Computed values

Q: What does r2SCAN+rVV10 with HSE06 band edges give for a missing selenium atom in ordered CdTe0.5Se0.5 [P-4m2, #115] (in the growth regime where the defect forms most readily) (remark: further charges may be stable)?
A: The formation energy at the VBM for charge state +2 is -0.16 eV, the formation energy at the VBM for charge state +1 is 1.13 eV and the formation energy at the VBM for charge state 0 is 1.51 eV.

Q: What does r2SCAN with HSE06 band edges give for fluorine at the tellurium position in Cu2CdGeTe2S2 [C2, #5] (in the growth regime where the defect forms most readily) (remark: further charges may be stable)?
A: The formation energy at the VBM for charge state +1 is 0.68 eV and the formation energy at the VBM for charge state -1 is 2.12 eV.

Task: estimate the r2SCAN with HSE06 band edges result for carbon at the oxygen position in RbYO2 [R-3m, #166] (in the growth regime where the defect forms most readily) (remark: further charges may be stable).
Answer: formation energy at the VBM for charge state +4 -4.07 eV, formation energy at the VBM for charge state +1 2.68 eV, formation energy at the VBM for charge state 0 4.78 eV and formation energy at the VBM for charge state -1 8.25 eV

Task: estimate the r2SCAN with HSE06 band edges result for O on As's site in Al5As3S3 [Pmm2] (site 1c at 0.5 0 0.26, in the growth that favours it most) (remark: further charges may be stable).
Answer: formation energy at the VBM for charge state +1 1.12 eV, formation energy at the VBM for charge state 0 2.53 eV and formation energy at the VBM for charge state -1 3.93 eV

Task: estimate the r2SCAN with HSE06 band edges result for magnesium at the indium position in AgZn3InS5 [P1, #1] (under growth conditions most conducive to the defect, on the 1a site at (0.5, 0.74, 0.2)) (remark: further charges may be stable).
Answer: formation energy at the VBM for charge state +1 1.07 eV, formation energy at the VBM for charge state 0 0.98 eV and formation energy at the VBM for charge state -1 1.32 eV

Task: estimate the r2SCAN+rVV10 with HSE06 band edges result for fluorine at the selenium position in W2MoSe2S4 [P-6m2, #187] (in the growth regime where the defect forms most readily) (remark: further charges may be stable).
Answer: formation energy at the VBM for charge state +1 0.28 eV, formation energy at the VBM for charge state 0 1.33 eV and formation energy at the VBM for charge state -1 3.16 eV

Task: estimate the r2SCAN with HSE06 band edges result for nickel at the cadmium position in CdBeSe2 [Pna2_1, #33] (in the growth regime where the defect forms most readily) (remark: further charges may be stable).
Answer: formation energy at the VBM for charge state +2 1.23 eV, formation energy at the VBM for charge state +1 0.43 eV, formation energy at the VBM for charge state 0 0.61 eV, formation energy at the VBM for charge state -1 2.50 eV and formation energy at the VBM for charge state -2 5.71 eV

Q: What does r2SCAN with HSE06 band edges give for nitrogen at the oxygen position in novgorodovaite (Ca2(C2O4)Cl2·2H2O) (8j site, fractional coordinates 0.11, 0.32, 0.99, in equilibrium with the competing phases the host would decompose into)?
A: The formation energy at the VBM for charge state +1 is 0.43 eV, the formation energy at the VBM for charge state 0 is 3.23 eV and the formation energy at the VBM for charge state -1 is 6.44 eV.

Q: What does r2SCAN with HSE06 band edges give for V on Ge's site in Sr5Ge2N6 [C2/c] (in equilibrium with the phases into which the crystal would decompose) (remark: further charges may be stable)?
A: The formation energy at the VBM for charge state +1 is -1.28 eV, the formation energy at the VBM for charge state 0 is 0.94 eV and the formation energy at the VBM for charge state -1 is 3.58 eV.

Task: estimate the r2SCAN with HSE06 band edges result for carbon at the arsenic position in ordered In0.25Al0.75As [P-43m, #215] (in the growth regime where the defect forms most readily).
Answer: formation energy at the VBM for charge state 0 2.31 eV and formation energy at the VBM for charge state -1 2.40 eV

Q: What does r2SCAN with HSE06 band edges give for S on P's site in CdGaPS [R3m] (in the growth that favours it most)?
A: The formation energy at the VBM for charge state +1 is -0.96 eV and the formation energy at the VBM for charge state 0 is 1.15 eV.

Task: estimate the r2SCAN with HSE06 band edges result for fluorine at the oxygen position in SrLaInO4 [Pca2_1, #29] (under growth conditions most conducive to the defect, on the 4a site at (0.17, 0.78, 0.08)) (remark: further charges may be stable).
Answer: formation energy at the VBM for charge state +1 -1.89 eV and formation energy at the VBM for charge state -1 5.48 eV

Task: estimate the r2SCAN+rVV10 with HSE06 band edges result for antimony at the tin position in TiSnO3 [P2_1/m, #11] (in the growth regime where the defect forms most readily) (remark: further charges may be stable).
Answer: formation energy at the VBM for charge state 0 1.60 eV, formation energy at the VBM for charge state -1 4.50 eV, formation energy at the VBM for charge state -2 6.81 eV and formation energy at the VBM for charge state -3 9.39 eV

Q: What does r2SCAN with HSE06 band edges give for nitrogen at an interstitial site in c-In2O3 (in the growth regime where the defect forms most readily) (remark: further charges may be stable)?
A: The formation energy at the VBM for charge state +1 is 3.39 eV, the formation energy at the VBM for charge state 0 is 5.58 eV and the formation energy at the VBM for charge state -1 is 8.57 eV.

Task: estimate the r2SCAN+rVV10 with HSE06 band edges result for interstitial As in As2Se3 [Pnma] (in the growth that favours it most) (remark: further charges may be stable; The perfect crystal gains by a distortion that a defect or a carrier set off in another calculation, so it is probably unstable at 0 K, and these numbers are for the undistorted form).
Answer: formation energy at the VBM for charge state +3 -1.23 eV and formation energy at the VBM for charge state +1 0.49 eV

Q: What does r2SCAN+rVV10 with HSE06 band edges give for nitrogen at the tellurium position in BaAgTeF [P4/nmm, #129] (in the growth regime where the defect forms most readily) (remark: further charges may be stable)?
A: The formation energy at the VBM for charge state 0 is 4.69 eV and the formation energy at the VBM for charge state -1 is 5.51 eV.

Q: What does r2SCAN+rVV10 with HSE06 band edges give for the dysprosium self-interstitial in RbDyS2 [R-3m, #166] (in the growth regime where the defect forms most readily)?
A: The formation energy at the VBM for charge state +3 is -3.10 eV, the formation energy at the VBM for charge state +2 is -0.84 eV, the formation energy at the VBM for charge state +1 is 1.91 eV, the formation energy at the VBM for charge state 0 is 4.68 eV and the formation energy at the VBM for charge state -1 is 8.35 eV.

Q: What does r2SCAN+rVV10 with HSE06 band edges give for hydrogen at an interstitial site in Cu2Al2Te3Se [C2, #5] (in the growth regime where the defect forms most readily)?
A: The formation energy at the VBM for charge state +1 is 1.28 eV, the formation energy at the VBM for charge state 0 is 2.02 eV and the formation energy at the VBM for charge state -1 is 2.47 eV.

Q: What does r2SCAN with HSE06 band edges give for nitrogen at the oxygen position in TiSiO4 [F-43m, #216] (in the growth regime where the defect forms most readily)?
A: The formation energy at the VBM for charge state +1 is 1.41 eV, the formation energy at the VBM for charge state 0 is 2.67 eV and the formation energy at the VBM for charge state -1 is 5.71 eV.

Q: What does r2SCAN with HSE06 band edges give for fluorine at the sulfur position in Dy2OS2 [P2_1/c, #14] (Wyckoff site 4e at 0.18, 0.63, 0.58, growth conditions giving the lowest defect formation energy)?
A: The formation energy at the VBM for charge state +1 is -1.55 eV and the formation energy at the VBM for charge state 0 is 1.90 eV.

Task: estimate the r2SCAN with HSE06 band edges result for copper at an interstitial site in β-B2O3 (in the growth regime where the defect forms most readily) (remark: further charges may be stable).
Answer: formation energy at the VBM for charge state +2 -2.94 eV, formation energy at the VBM for charge state +1 -0.73 eV and formation energy at the VBM for charge state -1 12.85 eV

Task: estimate the r2SCAN with HSE06 band edges result for iron at the zirconium position in Sr2ZrO4 [Pbam, #55] (in the growth regime where the defect forms most readily) (remark: further charges may be stable).
Answer: formation energy at the VBM for charge state -1 3.48 eV and formation energy at the VBM for charge state -2 7.04 eV

Q: What does r2SCAN+rVV10 with HSE06 band edges give for a tantalum-on-copper antisite in AgCu2TaSe4 [P-42m, #111] (in the growth regime where the defect forms most readily)?
A: The formation energy at the VBM for charge state +1 is 2.39 eV, the formation energy at the VBM for charge state 0 is 3.42 eV, the formation energy at the VBM for charge state -1 is 5.49 eV and the formation energy at the VBM for charge state -2 is 8.29 eV.

Q: What does r2SCAN with HSE06 band edges give for a missing boron atom in BaZn(BO3)F [P-6, #174] (in the growth regime where the defect forms most readily) (remark: further charges may be stable)?
A: The formation energy at the VBM for charge state +3 is 1.09 eV, the formation energy at the VBM for charge state +2 is 0.81 eV, the formation energy at the VBM for charge state +1 is 1.90 eV, the formation energy at the VBM for charge state 0 is 4.65 eV, the formation energy at the VBM for charge state -1 is 7.45 eV and the formation energy at the VBM for charge state -2 is 10.76 eV.